Simulation summary

crystal, space group, theory, result
LSAO, Cmcm, HSE06 hybrid DFT, magnetic moment 0.00 μB per formula unit
C3Cr2Nb2, C2/m, r2SCAN meta-GGA, magnetic moment 0.00 μB per formula unit
As2Ca8S5, P21/c, r2SCAN meta-GGA, total magnetic moment per formula unit 0.00 μB
Mn3NbNi5, R3, r2SCAN meta-GGA, total magnetic moment per formula unit 0.00 μB